Within r²SCAN+rVV10 shifted to the HSE06 gap, alpha-thorium(IV) chloride is found to have a refractive index at long wavelengths of 1.92, an electronic permittivity of 3.70, a refractive index at 589 nm of 1.96, a birefringence at long wavelengths of 0.052, a birefringence at 589 nm of 0.058 and a Abbe number of 34.
Cs₂ZnGeCl₆ [Fm-3m, #225] was studied in r²SCAN+rVV10 shifted to the HSE06 gap, where its refractive index at long wavelengths equals 2.00, its electronic permittivity equals 4.01, its refractive index at 589 nm equals 2.09, its Abbe number equals 14, its onset of direct absorption at 1 per μm equals 3.60 eV and its calculated onset above band gap equals 0.86 eV.
ordered Ba$_{1.5}$Sr$_{0.5}$ReN$_{3}$ [P$\bar{3}$m1] was studied in r²SCAN shifted to the HSE06 gap, where its refractive index at long wavelengths equals 2.25, its electronic permittivity equals 5.08, its refractive index at 589 nm equals 2.36, its birefringence at long wavelengths equals 0.093, its birefringence at 589 nm equals 0.071 and its Abbe number equals 15.
Within r²SCAN shifted to the HSE06 gap, SiO$_{2}$ (silicon dioxide) [C2/c] is found to have a refractive index at long wavelengths of 1.43, an electronic permittivity of 2.05, a refractive index at 589 nm of 1.44, a birefringence at long wavelengths of 0.002, a birefringence at 589 nm of 0.002 and a Abbe number of 89. In the lab, SiO2 (amorphous) shows an electronic permittivity of 2.13. In the lab, SiO2 (amorphous, vitreous silica) shows a refractive index of 1.45. In the lab, SiO2 (quartz (amethyst), P3121) shows a size of the birefringence of 0.009 (single crystal).
LiTl2SnBr5 [Cmc21] was studied in r²SCAN+rVV10 shifted to the HSE06 gap, where its refractive index at long wavelengths equals 2.20, its electronic permittivity equals 4.85, its refractive index at 589 nm equals 2.33, its birefringence at long wavelengths equals 0.058, its birefringence at 589 nm equals 0.064 and its Abbe number equals 13.
LaCuTa2O7Br [P4/mmm] was studied in r²SCAN shifted to the HSE06 gap, where its refractive index at long wavelengths equals 2.20, its electronic permittivity equals 4.85, its refractive index at 589 nm equals 2.47, its birefringence at long wavelengths equals 0.127, its birefringence at 589 nm equals 0.430 and its onset of direct absorption at 1 per μm equals 2.19 eV.
Within r²SCAN+U shifted to the HSE06 gap, CoSn$_{3}$P$_{4}$O$_{16}$ [Pm] is found to have a refractive index at long wavelengths of 1.80, an electronic permittivity of 3.25, a refractive index at 589 nm of 1.85, a birefringence at long wavelengths of 0.020, a birefringence at 589 nm of 0.040 and an onset of direct absorption at 1 per μm of 2.90 eV.
Within r²SCAN shifted to the HSE06 gap, Sc$_{2}$MnSe$_{2}$S$_{2}$ [Cm] is found to have a refractive index at long wavelengths of 2.76, an electronic permittivity of 7.60, a refractive index at 589 nm of 3.20, a birefringence at long wavelengths of 0.075, a birefringence at 589 nm of 0.263 and an onset of direct absorption at 1 per μm of 2.10 eV.
Within r²SCAN+rVV10 shifted to the HSE06 gap, C$_{17}$H$_{19}$MnO$_{2}$ [P$\bar{1}$] is found to have a refractive index at long wavelengths of 1.78, an electronic permittivity of 3.18, a refractive index at 589 nm of 1.82, a birefringence at long wavelengths of 0.064, a birefringence at 589 nm of 0.085 and a Abbe number of 28.
NpBiSrO$_{6}$ [P$\bar{3}$1c] was studied in r²SCAN shifted to the HSE06 gap with spin–orbit coupling, where its refractive index at long wavelengths equals 2.17, its electronic permittivity equals 4.71, its refractive index at 589 nm equals 2.29, its birefringence at long wavelengths equals 0.291, its birefringence at 589 nm equals 0.362 and its onset of direct absorption at 1 per μm equals 2.66 eV.
V$_{3}$Sr$_{2}$O$_{8}$ [C2/m] was studied in r²SCAN+U shifted to the HSE06 gap, where its refractive index at long wavelengths equals 2.09, its electronic permittivity equals 4.39, its refractive index at 589 nm equals 2.18, its birefringence at long wavelengths equals 0.333, its birefringence at 589 nm equals 0.405 and its Abbe number equals 13.
Within r²SCAN shifted to the HSE06 gap with spin–orbit coupling, CuBi$_{2}$AgO$_{2}$S$_{2}$ [P$\bar{4}$m2] is found to have a refractive index at long wavelengths of 3.16, an electronic permittivity of 10.0, a refractive index at 589 nm of 4.01, a birefringence at long wavelengths of 0.128, a birefringence at 589 nm of 0.189 and an onset of direct absorption at 1 per μm of 1.44 eV.
Within r²SCAN shifted to the HSE06 gap with spin–orbit coupling, MgPbGe$_{2}$Cl$_{8}$ [P$\bar{1}$] is found to have a refractive index at long wavelengths of 1.99, an electronic permittivity of 3.96, a refractive index at 589 nm of 2.06, a birefringence at long wavelengths of 0.077, a birefringence at 589 nm of 0.084 and a Abbe number of 19.
Fe3B7O13Cl [R3c] was studied in r²SCAN+U shifted to the HSE06 gap, where its refractive index at long wavelengths equals 1.74, its electronic permittivity equals 3.03, its refractive index at 589 nm equals 1.76, its birefringence at long wavelengths equals 0.024, its birefringence at 589 nm equals 0.025 and its Abbe number equals 58. Experiment gives it a refractive index of 1.731 (congolite, at 589 nm, along c).
Within r²SCAN shifted to the HSE06 gap, Bi$_{2}$Ba$_{3}$O$_{6}$ [P$\bar{1}$] is found to have a refractive index at long wavelengths of 2.02, an electronic permittivity of 4.07, a refractive index at 589 nm of 2.08, a birefringence at long wavelengths of 0.060, a birefringence at 589 nm of 0.069 and a Abbe number of 21.
Within r²SCAN shifted to the HSE06 gap, Li$_{3}$NbO$_{4}$ (lithium orthoniobate) [Pmn2$_{1}$] is found to have a refractive index at long wavelengths of 1.81, an electronic permittivity of 3.28, a refractive index at 589 nm of 1.84, a birefringence at long wavelengths of 0.006, a birefringence at 589 nm of 0.006 and a Abbe number of 43.